DFT results

When HfRh$_{2}$Cu in P4/mmm is calculated with HSE06, the unit cell volume is 58.41 Å³ and the number of formula units Z is 1.
When Pb$_{2}$AlBiO$_{6}$ in P4/mmm is calculated with LDA, the unit cell volume (10 atoms) is 126.9 Å³ and the volume per atom is 12.69 Å³.
When Re3Ga in Fm-3m is calculated with HSE06, the unit cell volume (16 atoms) is 230.5 Å³.
We ran PBEsol on Ca$_{2}$PbSe$_{3}$ in P$\bar{3}$m1 and found that its unit cell volume is 159.2 Å³, its number of formula units Z is 1 and its volume per atom is 26.53 Å³.